First-principles data

Calculations on Ca4NiO5 [C2/m] with HSE06 hybrid DFT yield a calculated VBM–CBM gap of 4.91 eV.
With r2SCAN meta-GGA, we obtain for ordered In0.8Al0.2N [Cm] (biaxial ε_∥ = -1%, (001) plane) a calculated VBM–CBM gap of 0.47 eV.